Calculated properties

- Re-Pd-Ag compound Re2Pd2Ag (space group P-3m1): r2SCAN elongation of the equilibrium morphology 1, Wulff shape flatness 1.53, E_f of a 5 nm nanoparticle 0.211 eV/atom, area fraction of {0001} facets in the Wulff shape 44 %